Formula  Space group  System  Theory  Remark  Result
Cs4Bi2CuCl12  C2/m  -  r2SCAN+U+rVV10  -  mean Cu spin magnetic moment including the spin polarization it induces 1 Bohr magnetons
Y$_3$CuSiS$_7$  No. 173  magnesium substituting for copper ($\mathrm{Mg_{Cu}}$), in the growth regime where the defect forms most readily  r2SCAN with HSE06 band edges  further charges may be stable  defect formation energy at mid-gap 0.73 eV
CaAgTeBr  No. 166  in the unit cell of CaAgTeI  r2SCAN+D3(BJ)  -  m$_h$* (harmonic average over directions) 0.602 m_0
NaMgSbI$_6$  No. 149  -  DFT (PBEsol)  -  mass density 4.540 g/cm3; average nearest-neighbor distance ⟨d$_{NN}$⟩ 2.948 Å; a 7.476 Å; cell length c 7.032 Å; mean Sb-site bond distance (CN = 6) 3.011 Å